First-principles data

r²SCAN with HSE06 band edges run on YZnPO in R3̄m, Al substitutional on Zn (Al_Zn) finished: number of unpaired electrons in the +1 charge state = 0.00, number of unpaired electrons in the 0 charge state = 1, number of unpaired electrons in the -1 charge state = 0.00
r²SCAN with HSE06 band edges run on monoclinic CaGe₂O₅, Al substitutional on Ge (Al_Ge), site 4a at 0 0 0 (remark: further charges may be stable) finished: number of unpaired electrons in the 0 charge state = 1, number of unpaired electrons in the -1 charge state = 0.00
r²SCAN with HSE06 band edges run on CoPSe in Pbca, N on Se's site (remark: further charges may be stable) finished: number of unpaired electrons in the 0 charge state = 1, number of unpaired electrons in the -1 charge state = 0.00
r²SCAN with HSE06 band edges run on tetragonal zircon BiVO₄ in I4₁/amd, Bi self-interstitial (Biᵢ) (remark: further charges may be stable) finished: number of unpaired electrons in the +3 charge state = 0.00, number of unpaired electrons in the +2 charge state = 1, number of unpaired electrons in the +1 charge state = 0.00
r²SCAN with HSE06 band edges run on Rb₂Li₁₄Pb₃O₁₄ in Immm, Cr substitutional on Li (Cr_Li), site 8l at 0 0.35 0.27 (remark: further charges may be stable) finished: number of unpaired electrons in the +4 charge state = 1, number of unpaired electrons in the +3 charge state = 2, number of unpaired electrons in the +2 charge state = 3, number of unpaired electrons in the +1 charge state = 4
r²SCAN+rVV10 with HSE06 band edges run on Ba₄TiSb₄ in P4₂/nmc, Cr substitutional on Ti (Cr_Ti) (remark: further charges may be stable) finished: number of unpaired electrons in the 0 charge state = 2, number of unpaired electrons in the -1 charge state = 3, number of unpaired electrons in the -2 charge state = 4, number of unpaired electrons in the -3 charge state = 5
r²SCAN+rVV10 with HSE06 band edges run on O1-NiO₂ in P3̄m1, Ni self-interstitial (Niᵢ) finished: number of unpaired electrons in the +4 charge state = 0.00, number of unpaired electrons in the +2 charge state = 2, number of unpaired electrons in the +1 charge state = 1
r²SCAN with HSE06 band edges run on BaSn(PO4)2 in C2/m, K on Ba's site (remark: further charges may be stable) finished: number of unpaired electrons in the 0 charge state = 1, number of unpaired electrons in the -1 charge state = 0.00
r²SCAN+rVV10 with HSE06 band edges run on GeS in P2₁/m, Ga substitutional on Ge (Ga_Ge) (remark: The perfect crystal gains by a distortion that a defect or a carrier set off in another calculation, so it is probably unstable at 0 K, and these numbers are for the undistorted form) finished: number of unpaired electrons in the 0 charge state = 1, number of unpaired electrons in the -1 charge state = 0.00
r²SCAN with HSE06 band edges run on CaSc₂TiO₆ in R3, Al substitutional on Ti (Al_Ti) (remark: further charges may be stable) finished: number of unpaired electrons in the +1 charge state = 0.00, number of unpaired electrons in the 0 charge state = 1, number of unpaired electrons in the -1 charge state = 0.00
r²SCAN with HSE06 band edges run on BaCaO2 in Pnma, Ca on Ba's site finished: number of unpaired electrons in the +1 charge state = 1, number of unpaired electrons in the 0 charge state = 0.00
r²SCAN+rVV10 with HSE06 band edges run on C15H15NSe2 in P-1, H vacancy, site 2i at 0.05 0.47 0.38 finished: number of unpaired electrons in the +1 charge state = 0.00, number of unpaired electrons in the 0 charge state = 1, number of unpaired electrons in the -1 charge state = 0.00
r²SCAN with HSE06 band edges run on SrSnO₃ in Cmcm, N substitutional on O (N_O), site 8f at 0 0.37 0.55 (remark: further charges may be stable) finished: number of unpaired electrons in the 0 charge state = 1, number of unpaired electrons in the -1 charge state = 0.00
r²SCAN+rVV10 with HSE06 band edges run on orthorhombic SiP₂ in Pbam, O substitutional on P (O_P), site 4g at 0.17 0.3 0 finished: number of unpaired electrons in the +1 charge state = 0.00, number of unpaired electrons in the 0 charge state = 1, number of unpaired electrons in the -1 charge state = 0.00
r²SCAN with HSE06 band edges run on TiO₂(B) in C2/m, O vacancy defect (v_O), site 4i at 0.13 0 0.5 (remark: further charges may be stable) finished: number of unpaired electrons in the +2 charge state = 0.00, number of unpaired electrons in the +1 charge state = 1
r²SCAN with HSE06 band edges run on orthorhombic BaF₂ in Pnma, La substitutional on Ba (La_Ba) (remark: further charges may be stable) finished: number of unpaired electrons in the +1 charge state = 0.00, number of unpaired electrons in the 0 charge state = 1